When TaCrBa₂O₆ (R3m) is calculated with DFT-r2SCAN, the unit cell volume (hexagonal axes, Z = 6) is 830.4 Å³.

We ran r²SCAN+rVV10 on demicheleite-(Cl) (BiSCl) (Pnma) and found that its cell volume V (12 atoms) is 290.8 Å³ and its volume per atom is 24.23 Å³.